r2SCAN predicts that Ba6Sr2Pt (Fm-3m) has a net spin moment (with spin-orbit coupling) of 0.94 μB per formula unit.
r2SCAN predicts that trigonal AcB₁₂H₁₂ (P31c, #159) has a net spin moment (with spin-orbit coupling) of 0.96 μB per formula unit.
r2SCAN predicts that tetragonal AuGe₂La₅ (I4/mcm, #140) has a net spin moment (with spin-orbit coupling) of 0.54 μB per formula unit.